Within r2SCAN, Ga₆ScZr in P4/mmm, no. 123 is found to have an energy above the convex hull of 11 meV per atom, an atomization energy per atom of 3.85 eV/atom, a N(EF) of 0.29 per eV per atom, a bare electronic specific heat coefficient γ of 5.36 mJ/(mol K²) and a ρ of 6.78 g/cm^3.
CaFe₄La₃O₁₂ in Pm, no. 6 was studied in r2SCAN+U, where its energy above the convex hull equals 10 meV per atom, its N(EF) equals 0.13 per eV per atom, its bare electronic specific heat coefficient γ equals 6.2 mJ/(mol K²) and its ρ equals 6.10 g/cm^3.
Within r2SCAN, BaNiTiS3 in Cmcm is found to have an energy above the convex hull of 39 meV per atom, an atomization energy per atom of 4.97 eV/atom, a N(EF) of 0.23 per eV per atom, a bare electronic specific heat coefficient γ of 3.30 mJ/(mol K²) and a ρ of 4.84 g/cm^3.
Ba5P5I3 in C2/m was studied in r2SCAN+rVV10, where its energy above the convex hull equals 0.0 meV per atom, its atomization energy per atom equals 4.07 eV/atom, its N(EF) equals 0.14 per eV per atom, its bare electronic specific heat coefficient γ equals 4.3 mJ/(mol K²), its ρ equals 4.45 g/cm^3 and its ΔEf with SOC equals -1.505 eV/atom.
Within r2SCAN+rVV10, As₈Se₉ in R3̄m, no. 166 is found to have an energy above the convex hull of 36 meV per atom, an atomization energy per atom of 2.96 eV/atom, a N(EF) of 0.009 per eV per atom, a bare electronic specific heat coefficient γ of 0.3 mJ/(mol K²) and a ρ of 5.56 g/cm^3.
Within r2SCAN, TiW in P2₁/m, no. 11 is found to have an energy above the convex hull of 79 meV per atom, an atomization energy per atom of 6.30 eV/atom, a N(EF) of 1.34 per eV per atom, a bare electronic specific heat coefficient γ of 6.32 mJ/(mol K²), a ρ of 11.93 g/cm^3 and a ΔEf with SOC of 0.034 eV/atom.
Within r2SCAN, LaCu5Ga7 in Imm2 is found to have an energy above the convex hull of 46 meV per atom, an atomization energy per atom of 3.59 eV/atom, a N(EF) of 0.25 per eV per atom, a bare electronic specific heat coefficient γ of 7.5 mJ/(mol K²) and a ρ of 7.90 g/cm^3.
Within r2SCAN, AuBaMgZn₂ in Imm2, no. 44 is found to have an energy above the convex hull of 75 meV per atom, an atomization energy per atom of 2.40 eV/atom, a N(EF) of 0.60 per eV per atom, a bare electronic specific heat coefficient γ of 7.10 mJ/(mol K²), a ρ of 6.87 g/cm^3 and a ΔEf with SOC of -0.386 eV/atom.
LaYRhZn in F-43m was studied in r2SCAN, where its energy above the convex hull equals 99 meV per atom, its atomization energy per atom equals 4.26 eV/atom, its N(EF) equals 0.57 per eV per atom, its bare electronic specific heat coefficient γ equals 5.40 mJ/(mol K²) and its ρ equals 7.19 g/cm^3.
GeAs in R-3m was studied in r2SCAN+rVV10, where its energy above the convex hull equals 31 meV per atom, its atomization energy per atom equals 3.59 eV/atom, its N(EF) equals 0.04 per eV per atom, its bare electronic specific heat coefficient γ equals 0.20 mJ/(mol K²) and its ρ equals 5.09 g/cm^3. In experiments on GeAs (tetragonal high-pressure phase (distorted NaCl), quenched, I4mm), the density is 6.1 g/cm³ (X-ray density).
Within r2SCAN, FeMoV₂ in Fm3̄m, no. 225 is found to have an energy above the convex hull of 32 meV per atom, an atomization energy per atom of 5.00 eV/atom, a N(EF) of 0.49 per eV per atom, a bare electronic specific heat coefficient γ of 4.60 mJ/(mol K²) and a ρ of 7.82 g/cm^3.
Within r2SCAN, CRu₂Sc₂Si₂ in C2/m, no. 12 is found to have an energy above the convex hull of 71 meV per atom, an atomization energy per atom of 6.13 eV/atom, a N(EF) of 0.50 per eV per atom, a bare electronic specific heat coefficient γ of 8.26 mJ/(mol K²) and a ρ of 5.63 g/cm^3.
Co₂Ga₄La₃ in C2/m, no. 12 was studied in r2SCAN, where its energy above the convex hull equals 97 meV per atom, its atomization energy per atom equals 4.11 eV/atom, its N(EF) equals 0.61 per eV per atom, its bare electronic specific heat coefficient γ equals 13.05 mJ/(mol K²) and its ρ equals 6.91 g/cm^3.
Within r2SCAN, In₂Rh₂Zr in P3̄m1, no. 164 is found to have an energy above the convex hull of 74 meV per atom, an atomization energy per atom of 4.91 eV/atom, a N(EF) of 0.65 per eV per atom, a bare electronic specific heat coefficient γ of 7.70 mJ/(mol K²) and a ρ of 8.98 g/cm^3.
AgScZn₁₄ in Amm2, no. 38 was studied in r2SCAN, where its energy above the convex hull equals 101 meV per atom, its atomization energy per atom equals 1.76 eV/atom, its N(EF) equals 0.30 per eV per atom, its bare electronic specific heat coefficient γ equals 11.2 mJ/(mol K²) and its ρ equals 7.30 g/cm^3.
Ru-1212 (Cu₂GdO₈RuSr₂) in P4/mbm, no. 127 was studied in r2SCAN, where its energy above the convex hull equals 6 meV per atom, its atomization energy per atom equals 5.30 eV/atom, its N(EF) equals 0.09 per eV per atom, its bare electronic specific heat coefficient γ equals 2.8 mJ/(mol K²) and its ρ equals 6.74 g/cm^3.
Pt₅SiY in P4/mmm, no. 123 was studied in r2SCAN, where its energy above the convex hull equals 0.0 meV per atom, its atomization energy per atom equals 6.29 eV/atom, its N(EF) equals 0.22 per eV per atom, its bare electronic specific heat coefficient γ equals 3.64 mJ/(mol K²), its ρ equals 15.74 g/cm^3 and its ΔEf with SOC equals -0.932 eV/atom.
MgTe₈Ti₄ in R3̄m, no. 166 was studied in r2SCAN+rVV10, where its energy above the convex hull equals 48 meV per atom, its atomization energy per atom equals 4.02 eV/atom, its N(EF) equals 0.51 per eV per atom, its bare electronic specific heat coefficient γ equals 15.7 mJ/(mol K²), its ρ equals 5.72 g/cm^3 and its ΔEf with SOC equals -0.825 eV/atom.
Within r2SCAN+U, AgCrO₆Pu in P3̄1c, no. 163 is found to have an energy above the convex hull of 208 meV per atom, a N(EF) of 0.29 per eV per atom, a bare electronic specific heat coefficient γ of 6.12 mJ/(mol K²), a ρ of 7.39 g/cm^3 and an electronic density of states N(EF) with SO coupling of 0.29 per eV per atom.
CPTi₃ in Cmcm, no. 63 was studied in r2SCAN, where its energy above the convex hull equals 0.0 meV per atom, its atomization energy per atom equals 6.16 eV/atom, its N(EF) equals 0.45 per eV per atom, its bare electronic specific heat coefficient γ equals 5.35 mJ/(mol K²) and its ρ equals 4.75 g/cm^3.
rock-salt BiY was studied in r2SCAN+rVV10, where its energy above the convex hull equals 0.0 meV per atom, its atomization energy per atom equals 4.59 eV/atom, its N(EF) equals 0.11 per eV per atom, its bare electronic specific heat coefficient γ equals 0.54 mJ/(mol K²), its ρ equals 7.94 g/cm^3 and its ΔEf with SOC equals -1.123 eV/atom. In the lab, BiY (Fm-3m) shows a formation enthalpy of -44 kcal/mol (NaCl type).
Zr2MnGa2 in P4/mbm was studied in r2SCAN, where its energy above the convex hull equals 36 meV per atom, its atomization energy per atom equals 4.60 eV/atom, its N(EF) equals 0.87 per eV per atom, its bare electronic specific heat coefficient γ equals 10.20 mJ/(mol K²) and its ρ equals 6.79 g/cm^3.
Within r2SCAN, CoYZn₂ in Cmcm, no. 63 is found to have an energy above the convex hull of 118 meV per atom, an atomization energy per atom of 3.17 eV/atom, a N(EF) of 0.46 per eV per atom, a bare electronic specific heat coefficient γ of 4.28 mJ/(mol K²) and a ρ of 6.76 g/cm^3.
Br₂Co₂SeTe in Pmm2, no. 25 was studied in r2SCAN+rVV10, where its energy above the convex hull equals 139 meV per atom, its atomization energy per atom equals 3.34 eV/atom, its N(EF) equals 0.16 per eV per atom, its bare electronic specific heat coefficient γ equals 2.28 mJ/(mol K²), its ρ equals 6.08 g/cm^3 and its ΔEf with SOC equals -0.311 eV/atom.
Ag4Al3 in C2/m was studied in r2SCAN, where its energy above the convex hull equals 22 meV per atom, its atomization energy per atom equals 3.21 eV/atom, its N(EF) equals 0.28 per eV per atom, its bare electronic specific heat coefficient γ equals 4.62 mJ/(mol K²) and its ρ equals 7.39 g/cm^3.
Within r2SCAN, Mn2Rh3Sn in Cmmm is found to have an energy above the convex hull of 20 meV per atom, an atomization energy per atom of 4.87 eV/atom, a N(EF) of 0.20 per eV per atom, a bare electronic specific heat coefficient γ of 2.82 mJ/(mol K²), a ρ of 9.98 g/cm^3 and a ΔEf with SOC of -0.527 eV/atom.
Zr4Ru7Ge6 in Im-3m was studied in r2SCAN, where its energy above the convex hull equals 0.0 meV per atom, its atomization energy per atom equals 5.98 eV/atom, its N(EF) equals 0.24 per eV per atom, its bare electronic specific heat coefficient γ equals 9.7 mJ/(mol K²) and its ρ equals 9.30 g/cm^3.
B₂CaPt₇Sr₂ in R3̄m, no. 166 was studied in r2SCAN, where its energy above the convex hull equals 0.0 meV per atom, its atomization energy per atom equals 5.71 eV/atom, its N(EF) equals 0.17 per eV per atom, its bare electronic specific heat coefficient γ equals 4.8 mJ/(mol K²), its ρ equals 12.96 g/cm^3 and its ΔEf with SOC equals -0.857 eV/atom.
Within r2SCAN, LiY4Se5 in I4/m is found to have an energy above the convex hull of 1 meV per atom, an atomization energy per atom of 5.08 eV/atom, a N(EF) of 0.32 per eV per atom, a bare electronic specific heat coefficient γ of 7.4 mJ/(mol K²) and a ρ of 5.37 g/cm^3.
Hf₃In₅ in Cmmm, no. 65 was studied in r2SCAN, where its energy above the convex hull equals 49 meV per atom, its atomization energy per atom equals 4.09 eV/atom, its N(EF) equals 0.44 per eV per atom, its bare electronic specific heat coefficient γ equals 8.32 mJ/(mol K²), its ρ equals 10.62 g/cm^3 and its ΔEf with SOC equals -0.207 eV/atom.
Within r2SCAN+rVV10, P₂RhSr₃ in Pnma, no. 62 is found to have an energy above the convex hull of 82 meV per atom, an atomization energy per atom of 4.17 eV/atom, a N(EF) of 0.37 per eV per atom, a bare electronic specific heat coefficient γ of 5.22 mJ/(mol K²) and a ρ of 4.63 g/cm^3.
CuNi₂Zn₈ in C2/m, no. 12 was studied in r2SCAN, where its energy above the convex hull equals 57 meV per atom, its atomization energy per atom equals 2.40 eV/atom, its N(EF) equals 0.31 per eV per atom, its bare electronic specific heat coefficient γ equals 8.0 mJ/(mol K²) and its ρ equals 8.32 g/cm^3.